Calculated properties

## glassy (In2O3)0.717(Ga2O3)0.17(ZnO)0.113
r2SCAN with HSE06's shift results
remark: a learned potential made the glass
refractive index at 633 nm: 2.103

## glassy (In2O3)0.624(Ga2O3)0.085(ZnO)0.154(SnO2)0.137
r2SCAN with HSE06's shift results
remark: a learned potential made the glass
refractive index at 633 nm: 2.124